Formula, Space group, Functional, Result
CaRuRhSi2, "I-4m2, tetragonal", r2SCAN, quadrupole coupling size (Ru) 41.2 MHz; highest NQR line (Ru) 12.4 MHz; field gradient Vzz (Rh) 5.57 ×10²¹ V/m²; field gradient's asymmetry (Rh) 0.00; field gradient Vzz (Si) 2.01 ×10²¹ V/m²; field gradient's asymmetry (Si) 0.86
LaNiIrGa2, "P4/nmm, tetragonal", r2SCAN, quadrupole coupling size (Ni) 8.40 MHz; highest NQR line (Ni) 4.20 MHz